With r²SCAN, we obtain for YTaIr (space group Imma) an elastic tensor component C44 of 68.2 GPa, an elastic tensor component C55 of 75.2 GPa and an elastic tensor component C66 of 64.5 GPa.

With HSE, we obtain for MgMn₃Cl₈ (space group No. 166) a calculated minimum vertical gap between the valence and conduction bands of 4.84 eV.